DFT results

At the N12 level, MgGe2O5 [Cmcm, no. 63] shows a conventional cell volume (Z = 4) of 334.1 Å³. According to PET-OMat-S (machine-learned potential), SrLaPt2Ge6 [Amm2, no. 38] has a conventional cell volume (Z = 2) of 417.0 Å³. At the revTPSS level, SnGe2O6 [C2/c, no. 15] shows a conventional cell volume of 477.4 Å³ and a number of formula units Z of 4. According to r²SCAN+rVV10, Na2S·5H2O [Cmcm, no. 63] has a conventional cell volume (Z = 4) of 674.6 Å³.